{"compound": "rhombohedral Sc(HCO2)3", "space_group": "R-3c, no. 167", "method": "r2SCAN and r2SCAN+rVV10", "low-frequency dielectric constant": 6}
{"compound": "monoclinic Pb5GeSe6", "space_group": "C2/m, no. 12", "method": "r2SCAN+rVV10", "selenium 4p occupation number per atom": 4.5, "centre of gravity of the occupied Se 4p states with respect to the top of the valence band [eV]": -2.67}
{"compound": "monoclinic AcIrF7", "space_group": "P21, no. 4", "method": "r2SCAN", "fluorine 2p occupation number per atom": 5.5, "centre of gravity of the occupied F 2p states with respect to the top of the valence band [eV]": -4.32}
{"compound": "BaS2", "space_group": "Immm", "system": "+3.6% biaxial strain in the (010) plane, other dimensions held", "method": "PBEsol", "lowest zone-center optical phonon frequency (negative if imaginary) [cm^-1]": 88.55}
{"compound": "orthorhombic Al4CS4", "space_group": "Cmc21, no. 36", "method": "PBEsol", "bulk elastic modulus [GPa]": 68}
{"compound": "BaLa2TiN4", "space_group": "Cmcm", "method": "HSE06", "calculated bandgap [eV]": 2.0}
{"compound": "monoclinic AsSe2", "space_group": "C2/m, no. 12", "system": "holes in the valence band", "method": "HSE06 + SOC", "highest power factor normalised by the relaxation time at 600 K with a Seebeck coefficient of magnitude no less than 100 microvolts per K [×10¹⁰ W/(m K² s)]": 26}
{"compound": "orthorhombic PdAu", "space_group": "Pmma, no. 51", "method": "r2SCAN", "width of the hyperbolic frequency range [eV]": 0.00, "interband ε_2 averaged over 800–2500 nm": 33}